{"formula": "B2CSe", "sg": "I-42d", "xc": "DFT (r2SCAN)", "cell volume (16 atoms) [Å³]": 157.6}
{"formula": "ErFe2Ga2C", "sg": "P4/mmm", "xc": "DFT (r2SCAN)", "cell volume (Z = 1) [Å³]": 83.04}
{"formula": "TiZrSn2O6", "sg": "P4mm", "xc": "DFT-PBE", "cell volume [Å³]": 143.4, "number of formula units Z": 1}
{"formula": "Cr3FeCo4", "sg": "I4/mmm", "xc": "MEAM (force field)", "cell volume [Å³]": 181.4, "number of formula units Z": 2}
{"formula": "GaInScN3", "sg": "P3m1", "xc": "SCAN", "cell volume (6 atoms) [Å³]": 66.69, "volume per atom [Å³]": 11.12}
{"formula": "NbYSi", "sg": "I4/mmm", "xc": "PET-OMat-S (machine-learned potential)", "cell volume (12 atoms) [Å³]": 249.0, "volume per atom [Å³]": 20.75}
{"formula": "Li3PO4", "sg": "P-43m", "xc": "DFT (r2SCAN)", "cell volume [Å³]": 76.08, "number of formula units Z": 1}
{"formula": "BiTi2", "sg": "I4/mmm", "xc": "r2SCAN+rVV10", "cell volume [Å³]": 250.7, "number of atoms in the cell": 12}